First-principles data

r2SCAN+rVV10 run on amorphous Al89Si11 oxynitride with 42% N (remark: a learned potential made the glass) finished: vibrational contribution to the entropy at 300 K = 1.48 k_B per atom, zero point energy E_ZP = 94.7 meV/atom
r2SCAN meta-GGA run on Li2PdAl (F-43m, cubic) finished: energy above the convex hull = 11 meV/atom, cohesion energy = 3.23 eV/atom, electronic density of states at the Fermi level N(E_F) = 0.35 per eV per atom, unenhanced Sommerfeld coefficient γ = 3.28 mJ/(mol K²), D_calc = 4.38 g cm⁻³
r2SCAN meta-GGA run on Mg3Au4In4 (Immm, orthorhombic) finished: energy above the convex hull = 87 meV/atom, cohesion energy = 2.95 eV/atom, electronic density of states at the Fermi level N(E_F) = 0.34 per eV per atom, unenhanced Sommerfeld coefficient γ = 8.8 mJ/(mol K²), D_calc = 9.64 g cm⁻³, heat of formation with spin-orbit effects included = -0.376 eV/atom
r2SCAN meta-GGA run on La2MgGe6 (C2/m, monoclinic) finished: energy above the convex hull = 0.0 meV/atom, cohesion energy = 4.23 eV/atom, electronic density of states at the Fermi level N(E_F) = 0.19 per eV per atom, unenhanced Sommerfeld coefficient γ = 4.05 mJ/(mol K²), D_calc = 6.01 g cm⁻³
r2SCAN meta-GGA run on TiCr3Ni12 (P4/mmm, tetragonal) finished: energy above the convex hull = 26 meV/atom, cohesion energy = 4.53 eV/atom, electronic density of states at the Fermi level N(E_F) = 0.83 per eV per atom, unenhanced Sommerfeld coefficient γ = 31.4 mJ/(mol K²), D_calc = 8.50 g cm⁻³
r2SCAN meta-GGA run on SnPtTe4 (Imma, orthorhombic) finished: lowest q = 0 optical phonon frequency ν_opt (minus sign if imaginary) = 38.75 cm^-1, average linear CTE at 300 K = 6.180 10⁻⁶/K, macroscopic Grüneisen parameter at 300 K = 0.433, heat capacity at 300 K under constant pressure = 147.00 J/(mol K), entropy at 298.15 K = 261.42 J/(mol K)
PBEsol, quasi-harmonic to first order, at constant pressure, with the electrons' part, if any run on Ni3In (P63/mmc) finished: molar heat capacity C_p at 300 K using the PBEsol functional = 99.2 J/(mol K)
PBEsol+DMFT run on Mo2Ni3Pt3 (R-3m), 1 + 1 superlattice finished: Sommerfeld coefficient γ = 44.496 mJ/(mol K²)
r2SCAN meta-GGA run on VNi4Pt3 (I4/mmm, tetragonal) finished: energy above the convex hull = 72 meV/atom, cohesion energy = 5.26 eV/atom, electronic density of states at the Fermi level N(E_F) = 0.78 per eV per atom, unenhanced Sommerfeld coefficient γ = 14.72 mJ/(mol K²), D_calc = 14.31 g cm⁻³, heat of formation with spin-orbit effects included = -0.219 eV/atom
PBEsol+DMFT run on LiCu2Ni (P4/mmm, tetragonal) finished: Sommerfeld coefficient γ = 5.004 mJ/(mol K²)
r2SCAN meta-GGA run on V5Ru6Ir (Immm) finished: energy above the convex hull = 60 meV/atom, cohesion energy = 5.98 eV/atom, electronic density of states at the Fermi level N(E_F) = 0.75 per eV per atom, unenhanced Sommerfeld coefficient γ = 21.1 mJ/(mol K²), D_calc = 10.79 g cm⁻³, heat of formation with spin-orbit effects included = -0.291 eV/atom
r2SCAN meta-GGA run on K4P2O6·4H2O (Cc, monoclinic) finished: S_vib(50 K) = 48 J/(mol K), S_vib(100 K) = 146 J/(mol K), S_vib(200 K) = 317 J/(mol K), S_vib(298 K) = 446 J/(mol K), S_vib(600 K) = 730 J/(mol K), S_vib(1000 K) = 977 J/(mol K)
DFT (PBEsol) run on cotunnite-type CaH2 finished: lowest q = 0 optical phonon frequency ν_opt (minus sign if imaginary) = 126.9 cm^-1, average linear CTE at 300 K = 14.08 10⁻⁶/K, macroscopic Grüneisen parameter at 300 K = 1.140, heat capacity at 300 K under constant pressure = 38.70 J/(mol K), entropy at 298.15 K = 35.13 J/(mol K) [measured: heat capacity = 41 J/(mol K) (single crystal, 298 K), standard entropy = 41.8 J/(mol K) (298 K)]
PBEsol+DMFT run on NbCu5 (F-43m, cubic), pressure: 6 GPa finished: Sommerfeld coefficient γ = 6.342 mJ/(mol K²)
r2SCAN, harmonic, at constant volume run on Co5Pt (Cmmm, orthorhombic) finished: C_v (r2SCAN, harmonic, T = 298 K) = 139.2 J/(mol K)
r2SCAN meta-GGA run on Ti15Si9C (P6_3mc, hexagonal) finished: energy above the convex hull = 0.0 meV/atom, cohesion energy = 5.65 eV/atom, electronic density of states at the Fermi level N(E_F) = 0.58 per eV per atom, unenhanced Sommerfeld coefficient γ = 34.2 mJ/(mol K²), D_calc = 4.43 g cm⁻³
r2SCAN+U run on Ba3Fe2O6 (I4/mmm, tetragonal) finished: C_v(50 K) = 48 J/(mol K), C_v(100 K) = 120 J/(mol K), C_v(200 K) = 201 J/(mol K), C_v(298 K) = 234 J/(mol K), C_v(600 K) = 263 J/(mol K), C_v(1000 K) = 271 J/(mol K)
r2SCAN meta-GGA run on YPd4Au5 (C2/m) finished: energy above the convex hull = 44 meV/atom, cohesion energy = 4.15 eV/atom, electronic density of states at the Fermi level N(E_F) = 0.31 per eV per atom, unenhanced Sommerfeld coefficient γ = 7.3 mJ/(mol K²), D_calc = 14.36 g cm⁻³, heat of formation with spin-orbit effects included = -0.390 eV/atom
r2SCAN, harmonic, at constant volume run on Ho6WO12 (R-3) finished: C_v (r2SCAN, harmonic, T = 298 K) = 374 J/(mol K)
r2SCAN meta-GGA run on AgZnF3 (R-3) finished: S_vib(50 K) = 23.0 J/(mol K), S_vib(100 K) = 57.5 J/(mol K), S_vib(200 K) = 116.5 J/(mol K), S_vib(298 K) = 159.0 J/(mol K), S_vib(600 K) = 241.0 J/(mol K), S_vib(1000 K) = 304.0 J/(mol K)
DFT (PBEsol) run on NbRuNiCu (Pmmm, orthorhombic) finished: lowest q = 0 optical phonon frequency ν_opt (minus sign if imaginary) = 163.3 cm^-1, average linear CTE at 300 K = 8.500 10⁻⁶/K, macroscopic Grüneisen parameter at 300 K = 1.989, heat capacity at 300 K under constant pressure = 95.48 J/(mol K), entropy at 298.15 K = 119.16 J/(mol K)
r2SCAN meta-GGA run on Co2RuGa3 (P4/mmm, tetragonal) finished: energy above the convex hull = 51 meV/atom, cohesion energy = 4.28 eV/atom, electronic density of states at the Fermi level N(E_F) = 0.30 per eV per atom, unenhanced Sommerfeld coefficient γ = 4.20 mJ/(mol K²), D_calc = 9.59 g cm⁻³
PBEsol+DMFT run on Sc4RhCo2Hg (R-3m, rhombohedral), biaxial ε_∥ = -1.2%, (0001) plane finished: Sommerfeld coefficient γ = 15.552 mJ/(mol K²)
PBEsol+DMFT run on MgCuZn2Se4 (I-42m, tetragonal), +1% strain applied along the [100] axis finished: Sommerfeld coefficient γ = 9.952 mJ/(mol K²)
r2SCAN meta-GGA run on IrZn3 (P6_3/mmc, hexagonal) finished: energy above the convex hull = 42 meV/atom, cohesion energy = 3.12 eV/atom, electronic density of states at the Fermi level N(E_F) = 0.34 per eV per atom, unenhanced Sommerfeld coefficient γ = 3.20 mJ/(mol K²), D_calc = 11.84 g cm⁻³, heat of formation with spin-orbit effects included = -0.219 eV/atom
r2SCAN meta-GGA run on Sr2Au6Al (Fm-3m, cubic) finished: energy above the convex hull = 20 meV/atom, cohesion energy = 3.72 eV/atom, electronic density of states at the Fermi level N(E_F) = 0.29 per eV per atom, unenhanced Sommerfeld coefficient γ = 6.12 mJ/(mol K²), D_calc = 11.48 g cm⁻³, heat of formation with spin-orbit effects included = -0.627 eV/atom
first-order quasi-harmonic phonons in HSE06 (with r2SCAN's k-mesh correction) run on Sc7HfIr16Al8 (Fm-3m, cubic) finished: coefficient of linear thermal expansion α_L at 300 K, averaged over directions (HSE06 hybrid functional) = 7.1 10⁻⁶/K, mean linear thermal expansion coefficient from 300 to 1000 K calculated with HSE06 = 7.6 10⁻⁶/K, average Grüneisen parameter at 300 K (HSE06) = 1.82, (∂P/∂T)_V at 300 K (HSE06) = 4.61 MPa/K, Reuss bound on the bulk modulus at 300 K calculated with the HSE06 hybrid functional = 213.3 GPa, specific heat at constant pressure at 300 K calculated with HSE06 = 736 J/(mol K)
PBEsol+DMFT run on NbV2Ge (Ama2, orthorhombic) finished: Sommerfeld coefficient γ = 18.988 mJ/(mol K²)
r2SCAN+U run on GeVO4 (Cmmm, orthorhombic) finished: S_vib(50 K) = 1.8 J/(mol K), S_vib(100 K) = 12.6 J/(mol K), S_vib(200 K) = 48.0 J/(mol K), S_vib(298 K) = 84.6 J/(mol K), S_vib(600 K) = 169.8 J/(mol K), S_vib(1000 K) = 241.8 J/(mol K)
PET-OMAD-S (machine-learned potential) run on WMoRuPt (Pmmm, orthorhombic) finished: lowest q = 0 optical phonon frequency ν_opt (minus sign if imaginary) = 107.9 cm^-1, average linear CTE at 300 K = 6.251 10⁻⁶/K, macroscopic Grüneisen parameter at 300 K = 2.022, heat capacity at 300 K under constant pressure = 96.08 J/(mol K), entropy at 298.15 K = 135.84 J/(mol K)
r2SCAN meta-GGA run on La11Mg9Ag4 (Cmmm, orthorhombic) finished: energy above the convex hull = 12 meV/atom, cohesion energy = 3.10 eV/atom, electronic density of states at the Fermi level N(E_F) = 0.91 per eV per atom, unenhanced Sommerfeld coefficient γ = 51.6 mJ/(mol K²), D_calc = 5.07 g cm⁻³
PBEsol+DMFT run on PtFeP2 (P2_1/m, monoclinic) finished: Sommerfeld coefficient γ = 8.880 mJ/(mol K²)